Crystal & Symmetry & Theory & Result \\
\hline
tetragonal LaIrZnGe$_{2}$ & I$\bar{4}$m2 & r²SCAN & unit cell volume 189.7 Å³; number of atoms in the cell 10 \\
orthorhombic YLu$_{3}$Cu$_{4}$C$_{4}$ & Cmmm & SevenNet-l3i5 (machine-learned potential) & volume of the unit cell (Z = 4) 743.6 Å³ \\
TaVB4 & P6/mmm & PBEsol & volume of the unit cell 50.16 Å³; number of formula units Z 1 \\
orthorhombic LaPtAg & Cmcm & PBEsol & volume of the conventional unit cell 270.1 Å³; number of formula units Z 4; volume per atom 22.51 Å³ \\
Hg4TeSeS2 & Cm & Stillinger-Weber (force field) & volume of the unit cell (16 atoms) 444.7 Å³ \\
triclinic C$_{8}$H$_{20}$AlNO & P$\bar{1}$ & r²SCAN+rVV10 & volume of the conventional unit cell 503.4 Å³; number of atoms in the cell 62; volume per atom 8.120 Å³ \\
perovskite SrHfS3 & Pnma & r²SCAN & conventional cell volume 464.6 Å³; number of formula units Z 4; volume per atom 23.23 Å³ \\
Rb2CaMgSb2 & P-4m2 & PET-OMat-S+D3(BJ) (machine-learned potential) & volume of the conventional unit cell 216.2 Å³; number of atoms in the cell 6 \\